Simulation summary

## amorphous-SiO2/mostly crystalline HfO2 interface with an oxide layer of Tb and Mg in a 75:25 ratio
r2SCAN with HSE06's opening results
remark: a learned potential made the glass; 4f levels left out
calculated slab gap: 4.958 eV